At the r2SCAN+U level, CrBiTeO₆ (space group #163) shows a Cv (T = 50 K) of 28.8 J/(mol K), a Cv (T = 100 K) of 66.6 J/(mol K), a Cv (T = 200 K) of 129.6 J/(mol K), a Cv (T = 298 K) of 167.4 J/(mol K), a Cv (T = 600 K) of 207.0 J/(mol K) and a Cv (T = 1000 K) of 217.8 J/(mol K).